Simulation summary

Formula, Theory, VBM of the film relative to the substrate [eV], CBM of the film relative to the substrate [eV]
hafnium silicate (100)/titanium dioxide (110) [P4₂/mnm] heterostructure, r2SCAN+rVV10 with HSE06 band edges, -1.63, 2.29